DFT results

GeBi2Te4 (R3m), sheet, 2 layers by DFT (LDA) => cleavage energy 0.39 J/m²
rock-salt LiF by LAK => calculated smallest direct gap 10.32 eV; vs experiment: band gap 13.6 eV (direct)
Rb$_2$BeTiO$_4$ (C222$_1$) by DFT-HSE06 => calculated band gap 5.68 eV
In2Ga3AlSb6 (Pmm2), +2.4% biaxial strain in the (100) plane, other dimensions held by PET-MAD-S 1.6 (machine-learned potential) => energy relative to the unstrained cell 11.87 meV/atom, mean in-plane stress, positive in tension 2.430 GPa
CaPtGe (I4$_1$md) by DFT-PBEsol => magnetic moment 0.00 μB per atom
w-BN (P63mc) by DFT-PBEsol => lattice constant a 2.542 Å, lattice constant c 4.204 Å, density 3.502 g/cm³, mean distance to the nearest neighbour 1.560 Å, shortest distance from N to its first shell of neighbours 1.560 Å, longest distance from N to its first shell of neighbours 1.574 Å; vs experiment: a = 2.55, c = 4.213 Å (w-BN, 298 K, X-ray structural analysis), density 3.487 g/cm³ (wurtzite)
KCuCl$_2$ (I4/mcm) by DFT-r2SCAN => density 2.76 g/cm³, energy above competing phases 20 meV/atom
Cr3Si11O16Se9 (P-3m1) by r2SCAN+rVV10 => magnetic moment 0.00 μB per atom
WTi$_3$O$_8$ (Cmmm), Ta-on-Ti substitution (site 1 of 2), 1 in 6 by r2SCAN+rVV10 (remark: doubtful: it includes the strain energy of another functional's geometry) => substitution energy 1.20 eV
F–Si(O)–NH–Si–CH$_3$ dimer system subjected to +1% applied strain by r2SCAN ΔSCF with a full core hole => O 1s shift -0.93 eV, Si 2p shift of the left atom 2.12 eV, Si 2p shift of the right atom 0.86 eV
In$_2$PAs (R-3m) by DFT (LDA) => formation energy -0.05 eV per atom
LiInI (P4/nmm) by r2SCAN+rVV10 => volume 27.1 Å³ per atom
LaSI (R-3m) by r2SCAN+rVV10 => volume 35.2 Å³ per atom
Ba2CuNbO6 (Fm-3m) by DFT-HSE06 => calculated band gap 2.01 eV
SrCaNCl (R3m) by r2SCAN+rVV10 (remark: doubtful) => hole mass (harmonic mean over directions) 2.740 m_e
rhombohedral Sb, +2% biaxial strain in the (0001) plane by DFT-PBE => lowest optical phonon at the zone centre (negative if imaginary) 87.54 cm⁻¹
KCa$_2$YO$_4$ (Cmmm) by DFT-HSE06 => calculated band gap 5.16 eV
Pt2B (Pc), no spin by DFT-r2SCAN => volume 13.3 Å³ per atom
LaIrH$_6$ (F-43m) by DFT-HSE06 => calculated band gap 4.43 eV
zinc-blende SiGe (F-43m) by DFT-PBEsol => bulk modulus 81 GPa
ScNbRhH$_2$ (P4/nmm) by DFT-PBEsol => logarithmic mean energy of the phonons that couple 18.6 meV, London penetration depth without defects 67 nm, coherence length without defects 159 nm, spread of the superconducting gap over the Fermi surface 68 %, product of λ and the phonons' mean square energy 613 meV²
TaTiSi (P3m1) by DFT-PBEsol (remark: without LO-TO splitting) => highest zone-center phonon 367 cm⁻¹
antifluorite Mg$_2$Si by DFT-r2SCAN => lowest optical phonon at the zone centre (negative if imaginary) 266.5 cm⁻¹
NaCr2O4 (Pnma) by r2SCAN+U => volume 9.8 Å³ per atom
NbTa$_3$Si$_4$ (Pmm2) by DFT (LDA) => formation energy -0.35 eV per atom
TaW$_2$Nb (Pmmm), on the lattice of TaW2Mo by DFT-PBE => density of states within about 0.2 eV of the Fermi level 0.669 states/eV per atom, mean Fermi velocity 6.854 10⁵ m/s
BaSb2O4 (Pbcn) by r2SCAN+rVV10 => calculated band gap 2.24 eV
Li$_3$BrF$_6$ (Cm) by HSE06, of the electrons alone, at long wavelengths => birefringence 0.183, refractive index 1.480
LiCoNiSi (F-43m) by DFT-r2SCAN => magnetic moment 0.00 μB per atom
ZnCd3O4 (Pm-3m) by DFT-PBEsol => shear modulus (Hill average) 51.62 GPa, Young's modulus (Hill average) 139.2 GPa, highest zone-centre vibration of the computed cell 422.8 cm⁻¹, Poisson's ratio (Hill average) 0.348, longitudinal speed of sound in a polycrystal 5.319 km/s, transverse speed of sound in a polycrystal 2.567 km/s
Tl$_4$SiS$_4$ (F-43m) by DFT-PBE => density 4.92 g/cm³, energy above competing phases 105 meV/atom, cohesive energy 3.20 eV/atom; vs experiment: Tl4SiS4 (monoclinic): density 6.59 g/cm³ (calculated from lattice parameters, X-ray)
6H-SiC, +1.6% uniaxial strain along [0001], other dimensions held by PET-OMAD-S (machine-learned potential) => energy relative to the unstrained cell 4.248 meV/atom, uniaxial stress, positive in tension 8.053 GPa